{"compound": "Sr2NF", "space_group": "Fd-3m", "method": "DFT (r2SCAN)", "ν of the strongest IR band [1/cm]": 286, "integrated molar absorption coefficient of the strongest IR band [km/mol]": 1540, "sum of IR intensities [km/mol]": 2677, "highest LO frequency of the IR-active modes [1/cm]": 479}
{"compound": "rhombohedral Ba₂RuPdGa₆", "space_group": "R-3m", "method": "DFT (r2SCAN)", "electric field gradient asymmetry η at the palladium nucleus": 0.00, "Pd quadrupolar coupling constant C_Q (absolute value) [MHz]": 61.3, "highest ν_NQR(Pd) [MHz]": 18.4, "V_zz(Ga) [×10²¹ V/m²]": -10.7, "electric field gradient asymmetry η at the gallium nucleus": 0.33, "Ga quadrupolar coupling constant C_Q (absolute value) [MHz]": 44.2}
{"compound": "InGaAs (In fraction 0.125)/In₀.₀₆₂₅Al₀.₄₃₇₅Ga₀.₅As₀.₃₇₅P₀.₆₂₅ heterostructure, strained to In₀.₁₂₅Ga₀.₈₇₅As (001)", "method": "HSE06 with spin–orbit coupling", "electron barrier from the first layer into the second layer [eV]": 0.319, "hole barrier from the first layer into the second layer [eV]": 0.395, "calculated bandgap of the first layer [eV]": 1.05, "calculated bandgap of the second layer [eV]": 1.77}
{"compound": "orthorhombic Sr₃ZnSn₃", "space_group": "Imm2", "method": "DFT (r2SCAN)", "total magnetic moment per atom [μB/atom]": 0.00}
{"compound": "rhombohedral Sc₃IrO₆", "space_group": "R-3", "method": "DFT (PBEsol)", "calculated E_g^dir [eV]": 2.034}
{"compound": "monoclinic C₄H₁₀Cl₄HfSe₂", "space_group": "P2₁", "method": "r²SCAN+rVV10", "E_above_hull [meV atom⁻¹]": 53, "energy of cohesion [eV atom⁻¹]": 4.02, "D_calc [g/cc]": 2.88, "ΔE_f with SOC [eV atom⁻¹]": -0.616}
{"compound": "monoclinic BaCr(PO₄)₂", "space_group": "C2/m", "system": "at a temperature of 300 K", "method": "r²SCAN+U", "median v_g of heat-carrying phonons along the direction of lowest κ [km s⁻¹]": 1.9, "median phonon lifetime (heat-carrying modes, minimum-κ direction) [ps]": 8.5}
{"compound": "amorphous Ge₄₅Se₃₉Te₁₆", "method": "r²SCAN+rVV10", "remark": "a learned potential made the glass; this method failed its lab check; its conductivities tend to be low", "thermal conductivity (Allen-Feldman, 600 K) [W/(m·K)]": 0.175}
{"compound": "triclinic K₂Ni₂ZrS₄", "space_group": "P-1", "method": "DFT (r2SCAN)", "E_f [eV atom⁻¹]": -1.26}
{"compound": "Pd6Au3Te", "space_group": "P21/m", "method": "DFT (r2SCAN)", "E_surf for the lowest-energy termination of the most easily formed face [J m-2]": 0.77, "electron work function for the energetically most favorable surface orientation and termination [eV]": 4.91}
{"compound": "Ba3TiTa2O9", "space_group": "P-1", "method": "r²SCAN+U", "plasma frequency [eV]": 0.32, "Fermi-surface rms average of v_F [×10⁵ m/s]": 1.41, "ρλ [×10⁻¹⁶ Ω m²]": 789, "smallest intraband plasma frequency [eV]": 0.29, "plasma frequency along the direction where it is highest [eV]": 0.34, "product of resistivity and electron mean free path along the most favourable axis [×10⁻¹⁶ Ω m²]": 615}
{"compound": "C12H10Cl2CuN2O5", "space_group": "P-1", "method": "r²SCAN+rVV10", "onset of opposite-spin states below the top of the valence band [eV]": 0.22, "conduction band edge splitting ΔE_c between spin channels [eV]": 0.32}